film of IrSi (101) on AlInAs2 (001) [zincblende (100)] / r2SCAN+rVV10 (remark: this method failed a lab check: work of separation) / work of separation W_sep 1.32 J m⁻²